First-principles data

At the r2SCAN+rVV10 level, cubic In₃GaSb₄ [#215] shows an incompressibility of 48 GPa.
At the DFT-r2SCAN level, orthorhombic LaSi [#63] shows an incompressibility of 66 GPa.
At the r2SCAN+rVV10 level, monoclinic SrCa₄O₅ [#12] shows an incompressibility of 113 GPa.
According to r2SCAN+rVV10, antifluorite Rb₂Se has an incompressibility of 16 GPa.